Calculated properties

- D022 VPt$_{3}$ (I4/mmm, No. 139), under biaxial strain of +1% in the (100) plane: HSE06 hybrid DFT frequency of the lowest Γ-point optical mode (negative values denote imaginary frequencies) 79.37 cm^-1
- MoPt2-type VNi$_{2}$, under biaxial strain of -1.6% in the (001) plane: MEAM (force field) (remark: doubtful: it relaxed to a cell whose proportions differ from the given one's by over 8%) frequency of the lowest Γ-point optical mode (negative values denote imaginary frequencies) 217.5 cm^-1
- LaScZn$_{2}$ (P4/mmm, No. 123): DFT (PBEsol) frequency of the lowest Γ-point optical mode (negative values denote imaginary frequencies) 90.94 cm^-1
- BaAg2SnS2Se2 (C2), -1% biaxial strain in the (001) plane: PET-OMat-S+D3(BJ) (machine-learned potential) frequency of the lowest Γ-point optical mode (negative values denote imaginary frequencies) 35.33 cm^-1